{"formula": "monoclinic Ta5W11", "sg": "Pm, no. 6", "xc": "DFT (r2SCAN)", "orbital-resolved DOS at EF for Ta 5d (eV⁻¹ per Ta atom)": 0.31, "orbital-resolved DOS at EF for W 5d (eV⁻¹ per W atom)": 0.27}
{"formula": "Sr2AuGe", "sg": "P4/mmm", "xc": "DFT (r2SCAN)", "density of states at the Fermi level with spin-orbit coupling [per eV per atom]": 0.46}
{"formula": "Be4SO3", "sg": "Amm2", "xc": "DFT (PBEsol)", "atomic volume [Å^3/atom]": 8.8}
{"formula": "tetragonal SrCu2(BO3)2 (SCBO)", "sg": "I-42m, no. 121", "case": "(101) slab, O termination above Cu, from the bulk band edges", "xc": "DFT (r2SCAN)", "surface EA [eV]": 3.70}
{"formula": "orthorhombic Ca5Ga2N4", "sg": "Cmce, no. 64", "xc": "DFT (PBEsol)", "E_form [eV per atom]": -0.88}
{"formula": "Zn2Mn9O13", "sg": "P-1", "xc": "r2SCAN+U", "bulk/shear modulus ratio": 2.95, "longitudinal wave velocity [km s⁻¹]": 5.87, "shear wave velocity [km s⁻¹]": 2.84, "Debye sound velocity vD [km s⁻¹]": 3.19, "Debye temperature [K]": 420, "lower limit of lattice thermal conductivity [W/mK]": 1.3}
{"formula": "Ni8Pt2Ge", "sg": "C2/m", "xc": "DFT (r2SCAN)", "orbital-resolved DOS at EF for Ni 3d (eV⁻¹ per Ni atom)": 1.09, "orbital-resolved DOS at EF for Pt 5d (eV⁻¹ per Pt atom)": 0.64, "orbital-resolved DOS at EF for Ge 4s (eV⁻¹ per Ge atom)": 0.076, "orbital-resolved DOS at EF for Ge 4p (eV⁻¹ per Ge atom)": 0.23}
{"formula": "trigonal Mo2Ru3Co2", "sg": "P3m1, no. 156", "xc": "DFT (PBEsol)", "lattice constant a [Å]": 2.686, "lattice parameter c [Å]": 29.49}
{"formula": "tetragonal YMg2Pd2", "sg": "I4/mmm, no. 139", "xc": "DFT (r2SCAN)", "D(EF) [per eV per atom]": 0.45}
{"formula": "monoclinic Li2CrCl4", "sg": "C2/c, no. 15", "xc": "r2SCAN+U", "vib. free energy (50 K) [meV atom⁻¹]": 36, "vib. free energy (100 K) [meV atom⁻¹]": 32, "vib. free energy (200 K) [meV atom⁻¹]": 16, "vib. free energy (298 K) [meV atom⁻¹]": -12, "vib. free energy (600 K) [meV atom⁻¹]": -137, "vib. free energy (1000 K) [meV atom⁻¹]": -362}
{"formula": "TaIr2.25Co0.75", "sg": "Pm-3m", "case": "random alloy", "xc": "DFT (r2SCAN)", "alloy mixing energy E_mix [meV atom⁻¹]": 11.8, "alloy interaction parameter [eV per shared site]": 0.084, "spin magnetisation per atom [μ_B/atom]": 0.17, "density [g/cm^3]": 19.17, "deviation from Vegard's law, (V − V_Vegard)/V_Vegard [%]": 1.6}
{"formula": "trigonal BaSb2O6(10-11) deposited on fluorite CaF2(110)", "xc": "r2SCAN+rVV10 with HSE06 band edges", "valence-band edge of BaSb2O6 above that of CaF2 [eV]": 1.68, "conduction-band edge of BaSb2O6 above that of CaF2 [eV]": -2.95}
{"formula": "trigonal NaLiHfF6", "sg": "P312, no. 149", "xc": "mTASK", "theoretical Eg [eV]": 10.01}
{"formula": "ZrCoPtZn", "sg": "F-43m", "xc": "DFT (r2SCAN)", "unscreened Drude plasma frequency ħω_p [eV]": 3.65, "lowest plasmon energy ħω_pl [eV]": 14.46, "αs (opaque sample) [%]": 49, "visible light transmission (VLT) through a 10 nm film [%]": 22, "average imaginary part of the interband relative permittivity (800–2500 nm)": 26}
{"formula": "tetragonal YScSn", "sg": "I4/mmm, no. 139", "xc": "DFT (r2SCAN)", "slope of ln(magnetic moment) vs. ln(volume)": 0.55, "bulk modulus under hydrostatic loading [GPa]": 67.5}
{"formula": "Y3Ni3Ir", "sg": "Cmcm", "xc": "DFT (r2SCAN)", "bandwidth of hyperbolic dispersion [eV]": 0.00, "average imaginary part of the interband relative permittivity (800–2500 nm)": 41}
{"formula": "monoclinic Ba2HfS4", "sg": "P21/m, no. 11", "case": "As dopant on a S site (AsS) (site 1 of 3), 1 out of 16", "xc": "DFT (PBEsol)", "net spin magnetic moment per cell [Bohr magnetons]": 1, "largest local magnetic moment (spin contribution) [Bohr magnetons]": 0.393}
{"formula": "2H-WS2", "sg": "P63/mmc", "xc": "r2SCAN+rVV10 shifted to the HSE06 gap", "theoretical excess of the optical onset over the energy gap [eV]": 0.64, "direct absorption edge (α = 10 μm⁻¹) [eV]": 2.32, "optical absorption coefficient for vertical transitions at a wavelength of 589 nm [per μm]": 0.00, "maximum theoretical PV efficiency for a 0.5-micrometer-thick absorber (direct absorption only) [%]": 11.0}
{"formula": "trigonal PtWSe4", "sg": "P3m1, no. 156", "xc": "r2SCAN+rVV10", "density [g/cm^3]": 8.83, "energy relative to the most stable decomposition products [meV atom⁻¹]": 90, "crystal binding energy relative to isolated atoms [eV per atom]": 4.66}
{"formula": "orthorhombic ScZnRhO4", "sg": "Imma, no. 74", "case": "+0.75% biaxial strain parallel to (100)", "xc": "DFT (PBEsol)", "lowest zone-center optical phonon frequency (negative if imaginary) [cm^-1]": 102.7}
{"formula": "monoclinic Mg2ZnHg3Se3Te3", "sg": "Cm, no. 8", "xc": "DFT (PBEsol)", "remark": "doubtful: the gap is so narrow that the bands may be inverted", "electron band mass [m_0]": 0.04}
{"formula": "orthorhombic BaBiO2I", "sg": "Cmcm, no. 63", "case": "at T = 300 K", "xc": "DFT (r2SCAN)", "a-axis lattice thermal conductivity of a single 100 nm grain [W/mK]": 2.1, "lattice contribution to the thermal conductivity along b within one grain of size 100 nm [W/mK]": 0.62, "phonon thermal conductivity in the c direction inside one 100 nm grain [W/mK]": 3.7}
{"formula": "amorphous Al70Si30 oxide", "xc": "r2SCAN+rVV10", "remark": "a learned potential made the glass", "300 K min. thermal conductivity (Cahill-Pohl) [W/mK]": 1.3, "high-temperature limit of the Cahill-Pohl minimum thermal conductivity [W/mK]": 1.6, "longitudinal sound speed cL [km s⁻¹]": 7.08, "S-wave velocity [km s⁻¹]": 3.99}
{"formula": "monoclinic SnGeMnTe4", "sg": "Cm, no. 8", "xc": "MACE-MPA-0 (machine-learned potential)", "E_form [eV per atom]": -0.16}